compound; symmetry; functional; result
Ni3Sn; Pmmn; PBE; cell volume (8 atoms) 106.1 Å³
Ti8C4N; R-3m; r2SCAN; cell volume (hexagonal axes, Z = 3) 474.2 Å³
dibismuth triselenide; C2/m; HSE06+D3; "cell volume 291.6 Å³; number of formula units Z 2; volume per atom 29.16 Å³"
W6AlSi; Pm-3; SevenNet-l3i5 (machine-learned potential); "cell volume 125.5 Å³; number of formula units Z 1; volume per atom 15.69 Å³"